First-principles data

According to PBE, Al3Na4I13 (No. 160) has a volume of the conventional unit cell (hexagonal axes) of 4669 Å³ and a number of formula units Z of 3. At the HSE06 level, MoPtPdCu (F-43m) shows a volume of the conventional unit cell of 231.9 Å³ and a number of atoms in the cell of 16. According to r2SCAN+rVV10, CsAgFe2Te4 (P2) has a volume of the conventional unit cell (8 atoms) of 281.5 Å³. According to PBE, SnSi2 (No. 156) has a volume of the conventional unit cell of 151.8 Å³, a number of formula units Z of 2 and a volume per atom of 25.31 Å³. According to EAM (force field), Ag2AuPt (No. 99) has a volume of the conventional unit cell of 65.15 Å³ and a number of formula units Z of 1. According to PBEsol, CdLaPO (No. 166) has a volume of the conventional unit cell (hexagonal axes) of 473.6 Å³, a number of formula units Z of 6 and a volume per atom of 19.73 Å³. At the r2SCAN level, spinel Al2HgS4 shows a volume of the conventional unit cell (56 atoms) of 1098 Å³ and a volume per atom of 19.61 Å³. According to PET-MAD-S 1.6 (machine-learned potential), CdAsP (I212121) has a volume of the conventional unit cell (12 atoms) of 288.9 Å³ and a volume per atom of 24.07 Å³. At the PET-OMAD-S (machine-learned potential) level, Cu2BeSiSe4 (No. 38) shows a volume of the conventional unit cell of 310.1 Å³ and a number of formula units Z of 2. At the PET-OMAD-S (machine-learned potential) level, inverse perovskite PbSr3O shows a volume of the conventional unit cell (5 atoms) of 133.9 Å³. At the r2SCAN+rVV10 level, molybdic anhydride-II (No. 11) shows a volume of the conventional unit cell of 98.80 Å³ and a number of formula units Z of 2. According to PET-OMat-S (machine-learned potential), α-trimagnesium dibismuthide (No. 164) has a volume of the conventional unit cell (Z = 1) of 143.3 Å³. According to r2SCAN, Y5Mg13Zn5 (Cmcm) has a volume of the conventional unit cell of 2070 Å³ and a number of formula units Z of 4. According to Stillinger-Weber (force field), Zn2CdSTeSe (No. 8) has a volume of the conventional unit cell of 608.8 Å³, a number of atoms in the cell of 24 and a volume per atom of 25.37 Å³. At the r2SCAN+rVV10 level, BiMgSbO6 (P42nm) shows a volume of the conventional unit cell of 213.5 Å³, a number of formula units Z of 2 and a volume per atom of 11.86 Å³. According to r2SCAN, ZrMg2O4 (No. 55) has a volume of the conventional unit cell (14 atoms) of 160.4 Å³. According to SevenNet-l3i5 (machine-learned potential), Ga3ScMg2O8 (No. 166) has a volume of the conventional unit cell (hexagonal axes) of 468.4 Å³ and a number of formula units Z of 3. According to PBEsol, CsCl-type RuSi (Pm-3m) has a volume of the conventional unit cell (2 atoms) of 24.61 Å³. At the PBE level, ScAlAs2 (I41/amd) shows a volume of the conventional unit cell (Z = 4) of 319.1 Å³. At the rev-vdW-DF2 level, KTaO3 (Pm-3m) shows a volume of the conventional unit cell of 64.38 Å³, a number of atoms in the cell of 5 and a volume per atom of 12.88 Å³. At the PET-OMat-S (machine-learned potential) level, NiPtRuW (No. 47) shows a volume of the conventional unit cell of 56.01 Å³, a number of formula units Z of 1 and a volume per atom of 14.00 Å³. According to MACE-MPA-0 (machine-learned potential), monoclinic InVO4 (C2/m) has a volume of the conventional unit cell of 697.3 Å³ and a number of atoms in the cell of 48. At the PBEsol level, ZrSi5Ge6 (No. 8) shows a volume of the conventional unit cell (Z = 2) of 499.9 Å³. According to HSE06, sulvanite-type copper niobium sulfide has a volume of the conventional unit cell (8 atoms) of 172.2 Å³.